Simulation summary

H2TaBiS6 (R3) | PBE+D3(BJ) | volume of the conventional unit cell (hexagonal axes): 517.6 Å³ | number of formula units Z: 3
CdMgSe2 (P3m1) | PBEsol+D3(BJ) | cell volume: 105.7 Å³ | number of formula units Z: 1
Sr3Nb4O12 (Im-3) | r2SCAN+rVV10 | conventional cell volume (Z = 2): 507.3 Å³
TaCoGe (P4/nmm) | DFT-r2SCAN | unit cell volume (Z = 2): 83.77 Å³